Compound & Space group & Theory & Result \\
\hline
NiAs-type ScTe & - & DFT (PBEsol) & conventional cell volume 98.16 Å³; number of formula units Z 2; volume per atom 24.54 Å³ \\
orthorhombic Ca₄AsNTe & Cmcm, orthorhombic & r2SCAN+rVV10 & conventional cell volume 681.5 Å³; number of atoms in the cell 28 \\
2H-Si₀.₅Ge₀.₅ & - & PET-OMat-S (machine-learned potential) & conventional cell volume (4 atoms) 87.81 Å³ \\
monoclinic Sc₅S₂ (scandium sulfide) & C2/c, monoclinic & r2SCAN meta-GGA & conventional cell volume (28 atoms) 567.6 Å³; volume per atom 20.27 Å³ \\
hexagonal SnSe (tin selenide) & P6₃/mmc, hexagonal & DFT (PBEsol) & conventional cell volume 106.5 Å³; number of formula units Z 2 \\
YMn2O5(OH) & Cm & r2SCAN+rVV10 & conventional cell volume (20 atoms) 202.4 Å³ \\
tetragonal Pd₅Ag intermetallic & P4/mmm, tetragonal & PET-OMAD-S (machine-learned potential) & conventional cell volume 89.13 Å³; number of atoms in the cell 6 \\
orthorhombic K₃AuSn₄ intermetallic & Pmmn, orthorhombic & r2SCAN meta-GGA & conventional cell volume (16 atoms) 583.4 Å³ \\